Q: What does r2SCAN+rVV10 give for Ge₃Se₅F₂ (space group #2)?
A: The density is 4.25 g/cc, the decomposition energy (negative if stable) is 45 meV atom⁻¹ and the cohesive energy of the solid is 3.57 eV per atom.

Task: estimate the r2SCAN+rVV10 result for a-ZrO₂-HfO₂-Y₂O₃ (molar ratio 67.4:22.1:10.5) (remark: a learned potential made the glass).
Answer: density 6.279 g/cc, elastic modulus (E) 127 GPa, average cation coordination 6.46, average distance between bonded atoms 2.157 Å and formation energy -3.72 eV per atom

Q: What does r2SCAN+rVV10 give for Cs₆Li₆Sc₄₇In₃₇Te₉₆ (space group #164)?
A: The density is 5.51 g/cc and the density of states at the Fermi energy is 0.02 per eV per atom.

Q: What does GGA-PBEsol give for YMn₂PbSi (space group #107) (remark: not the ground state)?
A: The density is 8.021 g/cc, the average distance from each atom to its closest neighbor is 2.530 Å, the lattice constant a is 3.929 Å, the c lattice constant is 11.64 Å and the mean Pb-site bond distance (CN = 5) is 2.681 Å.

Task: estimate the r2SCAN+rVV10 result for ZnAlAsSe (space group #160).
Answer: density 4.53 g/cc, decomposition energy (negative if stable) 1 meV atom⁻¹ and cohesive energy of the solid 3.51 eV per atom

Task: estimate the r2SCAN+rVV10 result for ZrTaN (space group P4/nmm).
Answer: density 11.02 g/cc, decomposition energy (negative if stable) 36 meV atom⁻¹, cohesive energy of the solid 7.66 eV per atom and density of states at the Fermi energy 0.47 per eV per atom

Task: estimate the r²SCAN result for MgGaAlO₄ (space group #91).
Answer: density 4.55 g/cc and cohesive energy of the solid 5.63 eV per atom

Task: estimate the r²SCAN result for NiAs-type baria.
Answer: density 6.20 g/cc, decomposition energy (negative if stable) 15 meV atom⁻¹ and cohesive energy of the solid 5.18 eV per atom
Experimentally, BaO (Fm-3m) has a cohesive energy of 241 kcal/mol (298 K). Experimentally, BaO (cubic, Fm-3m) has a density of 5.992 g/cm³ (single crystal, 298 K).

Q: What does a learned potential give for a-La₀.₅₁Si₀.₄₁Ti₀.₀₈O₁.₁₂N₀.₄₂?
A: The density is 4.881 g/cc, the atom density is 67.820 atoms/nm³ and the mean coordination of the cations is 5.668.

Task: estimate the r2SCAN+rVV10 result for Mo₅P₃ (space group #25).
Answer: density 8.12 g/cc, decomposition energy (negative if stable) 15 meV atom⁻¹, cohesive energy of the solid 5.61 eV per atom and density of states at the Fermi energy 0.43 per eV per atom

Task: estimate the r2SCAN+U result for Na₄Cu₂Co₂O₅ (space group #136).
Answer: density 3.97 g/cc and decomposition energy (negative if stable) 222 meV atom⁻¹

Task: estimate the r²SCAN result for ErNbN₂ (space group #166).
Answer: density 9.97 g/cc, decomposition energy (negative if stable) 105 meV atom⁻¹ and density of states at the Fermi energy 0.37 per eV per atom

Q: What does r2SCAN+rVV10 give for GaSi₂Se (space group #164)?
A: The density is 3.79 g/cc, the decomposition energy (negative if stable) is 4 meV atom⁻¹ and the cohesive energy of the solid is 4.18 eV per atom.

Task: estimate the r²SCAN result for CrB-type manganese monoboride.
Answer: density 6.54 g/cc, decomposition energy (negative if stable) 11 meV atom⁻¹, cohesive energy of the solid 5.17 eV per atom and density of states at the Fermi energy 0.31 per eV per atom
Experimentally, MnB (orthorhombic, Pnma) has a density of 6.36 g/cm³ (theoretical density).

Task: estimate the r²SCAN result for BaCaGa4O8 (space group P-31m).
Answer: density 5.05 g/cc, decomposition energy (negative if stable) -4 meV atom⁻¹ and cohesive energy of the solid 5.16 eV per atom

Task: estimate the r²SCAN result for LaMg₃Si₈ (space group #115).
Answer: density 3.02 g/cc, decomposition energy (negative if stable) 275 meV atom⁻¹, cohesive energy of the solid 3.85 eV per atom and density of states at the Fermi energy 0.28 per eV per atom

Task: estimate the r2SCAN+U result for Mn₂F₅ (space group #2).
Answer: density 3.65 g/cc and decomposition energy (negative if stable) -5 meV atom⁻¹
Experimentally, Mn2F5 (phase not stated) has a density of 3.93 g/cm³ (powder, X-ray density from the cell, X-ray diffraction).

Task: estimate the r²SCAN result for Ca₄OsN₄ (space group #2).
Answer: density 4.94 g/cc, decomposition energy (negative if stable) 92 meV atom⁻¹ and cohesive energy of the solid 4.74 eV per atom

Q: What does r2SCAN+rVV10 give for a-TiO₂-Ta₂O₅-Lu₂O₃ (molar ratio 71.8:23.7:4.5) (remark: a learned potential made the glass)?
A: The density is 5.92 g/cc.

Q: What does r2SCAN+rVV10 give for AcCuTe₂ (space group #14)?
A: The density is 7.60 g/cc, the decomposition energy (negative if stable) is 77 meV atom⁻¹ and the cohesive energy of the solid is 4.41 eV per atom.

Q: What does r2SCAN+rVV10 give for Tl₄In₄(BH₄)I₇ (space group #6)?
A: The density is 6.13 g/cc, the decomposition energy (negative if stable) is 25 meV atom⁻¹ and the cohesive energy of the solid is 2.73 eV per atom.

Q: What does r²SCAN give for SmYV₂O₆ (space group #11)?
A: The density is 6.37 g/cc and the decomposition energy (negative if stable) is -2 meV atom⁻¹.

Q: What does r²SCAN give for spinel Lu₂MnSe₄?
A: The density is 6.45 g/cc, the decomposition energy (negative if stable) is 1 meV atom⁻¹ and the cohesive energy of the solid is 4.91 eV per atom.

Q: What does r²SCAN give for Th3CoPd2 (space group Cmcm) (no spin)?
A: The density is 11.45 g/cc, the cohesive energy of the solid is 5.67 eV per atom and the density of states at the Fermi energy is 0.677 per eV per atom.